Simulation summary

Formula, Space group, Theory, Bulk modulus [GPa]
C₇H₄Ag₂O₆S, "P1̄, #2", r²SCAN+rVV10, 36
MnPt7, Fm-3m, r2SCAN, 249
CdZn₇S₅Se₃, "P3m1, #156", PET-OMat-S+D3(BJ) (machine-learned potential), 68
Li₂ThI₆, "P321, #150", r²SCAN+rVV10, 17
Ti₄Co₇Si₆, "Im3̄m, #229", r2SCAN, 207
Sr₄GaBi₄, "P4₂/nmc, #137", r²SCAN+rVV10, 34
Ba₂La₂O₂Se₂S, "C2/m, #12", HSE06, 45
NaNb₃O₈, "Pmmn, #59", r2SCAN, 68
CaIn, "I4/mmm, #139", r²SCAN+rVV10, 40
Ir₈Te₅S₇, "P1, #1", PET-OMAD-S+D3(BJ) (machine-learned potential), 167
V₃O₂Te₄, "C2/m, #12", r²SCAN+rVV10, 29
La₆Co₂Ir, "P3̄1m, #162", r²SCAN+rVV10, 23